Simulation summary

- SnO [Pbcm]: r²SCAN+rVV10 Vzz at the Sn nucleus -25.6 ×10²¹ V/m², ηQ(Sn) 0.20, Vzz at the O nucleus 4.14 ×10²¹ V/m², ηQ(O) 0.36, modulus of the oxygen nuclear quadrupole coupling e²Qq/h 2.56 MHz, max. NQR freq. (O) 0.750 MHz
- Cu₂HgSnTe₂S₂ [Fmm2, #42], T = 300 K: r²SCAN+rVV10 lattice thermal conductivity along the a axis within a single 100 nm grain 0.89 W/m-K, b-axis lattice thermal conductivity of a single 100 nm grain 0.88 W/m-K, phonon thermal conductivity in the c direction inside one 100 nm grain 0.50 W/m-K
- Zr₂Be₂Zn [Cmmm, #65]: DFT (r2SCAN) CIE 1976 lightness 78, a* (CIELAB colour) 4, CIE b* 2, chroma C* 4
- Ca2NiIr3Ga4 [P-4m2]: DFT (r2SCAN) shear modulus 33.2 GPa, modulus of elasticity in tension 91.5 GPa, Poisson ratio (ν) 0.38, D_calc 9.33 g cm⁻³, B 121 GPa, universal anisotropy 0.32
- MnNi₅As [P4/mmm, #123]: DFT (r2SCAN) local magnetic moment on Mn 3.68 Bohr magnetons, local magnetic moment on As -0.03 Bohr magnetons
- P6/mmm MgB₂(101̄1)/Fm3̄m SrS(100): r²SCAN+rVV10 (remark: this method failed a lab check: work of separation) work of separation 0.724 J m-2
- RbCd(CO3)F [P-6c2], holes: HSE06 with spin–orbit coupling (remark: The holes are so heavy that they may hop rather than move in bands, which the calculation assumes) Seebeck coefficient (1e+18 cm⁻³ doping, 900 K) 888 μV K⁻¹, Seebeck coefficient (1e+19 cm⁻³ doping, 900 K) 689 μV K⁻¹, Seebeck coefficient (1e+20 cm⁻³ doping, 900 K) 490 μV K⁻¹, Seebeck coefficient (1e+21 cm⁻³ doping, 900 K) 290 μV K⁻¹
- HfRuNiZn [Pmmm, #47]: HISS computed bandgap energy 0.00 eV
- V₂Co₃Ga₂ [R3̄m, #166]: DFT (r2SCAN) local magnetic moment on V 0.37 Bohr magnetons
- Ca2CI [P2/m]: r²SCAN+rVV10 total DOS at the Fermi energy calculated with SOC 0.47 per eV per atom
- V₃Fe [P4/mmm, #123]: DFT (r2SCAN) ρλ product along the least favorable axis 10.6 ×10⁻¹⁶ Ω m², degree of spin polarization of the current -10 %
- glassy Si₀.₆La₀.₂₄Al₀.₁₆O₀.₅₇N₀.₈₂: r²SCAN+rVV10 (remark: a learned potential made the glass) material density 4.06 g cm⁻³
- Na₂LiNiF₆ [I4/mmm, #139]: r²SCAN+U cell volume per atom 10.9 Å³/atom
- Be3SiPS2Cl3 [C222]: r²SCAN+rVV10 E_form -1.17 eV atom⁻¹
- Cs₂Sr(SeO₃)₂ [R3̄m, #166]: DFT (r2SCAN) valence-band separation Ev1 − Ev2 0.07 eV
- NaAg₃ZrTe₄ [P4̄3m, #215]: r²SCAN+rVV10 band gap pressure coefficient -13.1 meV/GPa, computed volumetric deformation potential of the energy gap 0.42 eV, computed volume deformation potential of the minimum direct band gap 0.18 eV, B 32.1 GPa
- LaAuCu₂ (112̄0) surface [R3m, #160], 8.6 Å slab: hybrid DFT (HSE06) (remark: doubtful: it includes the strain energy of another functional's geometry) surface energy γ 1.01 J m-2
- HgFeBr₄ [P4̄2c, #112]: r²SCAN+U+rVV10 energy above the convex hull 67 meV/atom, D_calc 5.06 g cm⁻³, energy of formation including the spin-orbit interaction -0.622 eV atom⁻¹
- K₄NaNi₃F₁₂ [Im3̄m, #229]: r²SCAN+U NN Ni–F separation 1.87 Å, NN Na–F separation 2.17 Å, NN K–F separation 2.86 Å
- SrAl₂C₂ [P3̄m1, #164]: LAK cell volume per atom 14.2 Å³/atom
- Ba2CuSb3 [Fmmm]: r²SCAN+rVV10 total DOS at the Fermi energy calculated with SOC 0.31 per eV per atom
- La₆Te₄SO [C2/m, #12]: PET-MAD-S 1.6 (machine-learned potential) cell volume per atom 29.4 Å³/atom
- PbOsO₄ [Cmcm, #63]: hybrid DFT (HSE06) computed bandgap energy 0.00 eV
- CuNbF₈ [P2/c, #13]: r²SCAN+rVV10 bulk modulus B 26 GPa
- Sc₄Co₂Cu (0001) surface [R3̄m, #166], 14.1 Å slab: DFT (r2SCAN) mean density of states in a window of roughly ±0.2 eV centred on EF 0.740 states/eV per atom
- K₆Na₃GaSb₄ [P6₃/mmc, #194], vacant Sb site (VSb), Wyck. 2a, frac. coords. 0 0 0: r²SCAN+rVV10 with HSE06 band edges (remark: further charges may be stable) (3+/2+) thermodynamic transition level above the valence band edge 0.02 eV, (3+/2+) thermodynamic transition level below the conduction band edge 1.36 eV, (2+/1+) thermodynamic transition level above the valence band edge 0.69 eV, (2+/1+) thermodynamic transition level below the conduction band edge 0.69 eV, (1+/0) thermodynamic transition level above the valence band edge 1.35 eV, (1+/0) thermodynamic transition level below the conduction band edge 0.03 eV
- monoclinic HfO2 [P21/c], C on O's site next to N on O's site: hybrid DFT (HSE06) (remark: a level of C_O–N_O may be missing) E_bind (energy released on pairing) for (C_O–N_O)³⁺ from C_O⁴⁺ + N_O¹⁻ 3.02 eV, E_bind (energy released on pairing) for (C_O–N_O)²⁺ from C_O³⁺ + N_O¹⁻ 2.77 eV, E_bind (energy released on pairing) for (C_O–N_O)¹⁺ from C_O²⁺ + N_O¹⁻ 2.52 eV, E_bind (energy released on pairing) for (C_O–N_O)³⁻ from C_O²⁻ + N_O¹⁻ -0.54 eV
- GaP [F-43m], Ti migration by the interstitial mechanism, zinc-blende, charge +1, unpaired electrons: 3: DFT (r2SCAN) three-dimensional migration energy 1.77 eV
- ScMn₂ [Fd3̄m, #227]: DFT (r2SCAN) magnetization M 0.00 μB/atom
- ZrTiRu [I4mm, #107]: DFT (r2SCAN) phonon-induced electrical resistivity parallel to the basal plane at 300 K 26.49 micro-ohm cm, c-axis electron-phonon resistivity at 300 K 73.23 micro-ohm cm, EPC constant λ 0.586, mean free path of electrons at 300 K 3.493 nm
- Cd₂Mg₂STe₂Se [Amm2, #38]: DFT (r2SCAN) relative permittivity εr (electronic contribution, averaged over directions) 5.559, polarization-averaged long-wavelength refractive index 2.358
- La₂TiVO₆ [P2₁/c, #14], T = 300 K: r²SCAN+U phonon thermal conductivity (κph) 4.8 W/m-K, kL (no isotope scattering) 4.8 W/m-K, κL at 100 nm grain size 2.9 W/m-K, lattice component of thermal diffusivity 1.8 mm²/s, constant-volume heat capacity 2.68 MJ/(m³ K), heat-capacity-weighted anharmonic phonon linewidth as a percentage of frequency 2.5